## Ag$_{2}$HgSnSe$_{2}$S$_{2}$ (C2, #5)
r²SCAN+rVV10 results
b-axis electron effective mass: 0.072 mₑ
m$_{e}$* (3° from c*): 0.073 mₑ
electron effective mass at 3° from the a axis: 0.11 mₑ

## LaCo$_{2}$Zn$_{5}$ (Immm, #71)
DFT (r2SCAN) results
shortest Co–Zn distance: 2.39 Å
shortest La–Co distance: 3.02 Å

## RuCuAl (Imma, #74), uniaxially strained by +1% along [001], zero transverse strain
DFT (r2SCAN) results
average nearest-neighbor distance: 2.493 Å
shortest Ru nearest-neighbour distance: 2.761 Å
longest Ru–X distance (X = first-shell neighbor): 3.004 Å

## ordered PbGe$_{0.75}$Sn$_{0.25}$ (P3m1, #156)
DFT (LDA) results
remark: without LO-TO splitting
top zone-centre optical mode: 211 cm⁻¹